DFT results

barium tin phosphide Ba2SnP2 (No. 14); DFT-HSE06; calculated lowest direct bandgap: 0.81 eV; calculated SOC-corrected band gap: 0.78 eV; calculated E_g^dir (with SOC): 0.80 eV
β-Na2S2 (No. 194); HSEsol; calculated lowest direct bandgap: 2.33 eV
Bi2GeTe4 (No. 166); HSE06+D3; calculated lowest direct bandgap: 0.77 eV; calculated density: 7.82 g/cm3; decomposition energy ΔE_d (compound minus competing phases): 6 meV atom⁻¹ [observed: band gap 0.19 eV (trigonal), density 7.512 g/cm³ (trigonal, X-ray density)]
barium zirconium titanium oxide Ba3Zr2TiO9 (No. 164); DFT-HSE06; calculated lowest direct bandgap: 4.29 eV; calculated SOC-corrected band gap: 4.07 eV; calculated density: 6.24 g/cm3; decomposition energy ΔE_d (compound minus competing phases): 4 meV atom⁻¹
VS3O9 (Cc); r2SCAN+U; calculated lowest direct bandgap: 1.09 eV
francium magnesium iron fluoride FrMgFeF6 (No. 74); DFT-HSE06; calculated lowest direct bandgap: 5.17 eV; calculated SOC-corrected band gap: 5.16 eV
sodium scandium telluride NaScTe2 (No. 166); DFT-HSE06; calculated lowest direct bandgap: 2.15 eV
barium copper zirconium selenide Ba2Cu2ZrSe5 (No. 12); DFT-HSE06; calculated lowest direct bandgap: 0.86 eV; calculated SOC-corrected band gap: 0.54 eV; calculated E_g^dir (with SOC): 0.77 eV
KLiN2H4S2O6 (No. 4); DFT-HSE06; calculated lowest direct bandgap: 7.38 eV; calculated SOC-corrected band gap: 7.30 eV
Cu3Mo2O9 (Pnma); DFT-r2SCAN; calculated lowest direct bandgap: 1.21 eV
potassium indium tin bromide KIn2Sn2Br7 (No. 44); DFT-HSE06; calculated lowest direct bandgap: 2.02 eV; calculated SOC-corrected band gap: 1.83 eV; calculated E_g^dir (with SOC): 1.83 eV
FrBr (Fm-3m); DFT-HSE06; calculated lowest direct bandgap: 5.10 eV; calculated SOC-corrected band gap: 4.73 eV; calculated E_g^dir (with SOC): 4.87 eV
sodium uranium sulfide Na4U3S8 (No. 166); r2SCAN+rVV10; calculated lowest direct bandgap: 0.43 eV; calculated SOC-corrected band gap: 0.36 eV
cerium thorium sulfide CeTh3S8 (No. 139); DFT-r2SCAN; calculated lowest direct bandgap: 1.04 eV; calculated SOC-corrected band gap: 0.96 eV
yttrium rhodium bromide Y6RhBr10 (No. 2); r2SCAN+rVV10; calculated lowest direct bandgap: 0.21 eV
barium titanium tantalum oxide Ba3Ti4Ta4O21 (No. 15); DFT-r2SCAN; calculated lowest direct bandgap: 2.73 eV; calculated SOC-corrected band gap: 2.73 eV
bismuth palladium chloride BiPdCl6 (No. 12); DFT-HSE06; calculated lowest direct bandgap: 1.34 eV
YBr2F (No. 194); r2SCAN+rVV10; calculated lowest direct bandgap: 4.22 eV
Pb3(AsO4)Br3 (No. 160); DFT-HSE06; calculated lowest direct bandgap: 4.65 eV; calculated SOC-corrected band gap: 3.82 eV; calculated E_g^dir (with SOC): 3.87 eV
barium scandium telluride BaScTe3 (No. 12); DFT-HSE06; calculated lowest direct bandgap: 1.75 eV; calculated SOC-corrected band gap: 1.41 eV; calculated E_g^dir (with SOC): 1.67 eV
CsEr6CI12 (No. 148); DFT-HSE06 (remark: 4f levels left out); calculated lowest direct bandgap: 0.98 eV; calculated SOC-corrected band gap: 0.97 eV
cesium bismuth telluride CsBi5Te8 (No. 12); DFT-HSE06; calculated lowest direct bandgap: 1.44 eV; calculated SOC-corrected band gap: 0.57 eV
alluaudite-like Na3In2(PO4)3; DFT-HSE06; calculated lowest direct bandgap: 5.41 eV; calculated SOC-corrected band gap: 5.37 eV
Cs2SnSbH (P21/m); r2SCAN+rVV10; calculated lowest direct bandgap: 0.72 eV; calculated SOC-corrected band gap: 0.70 eV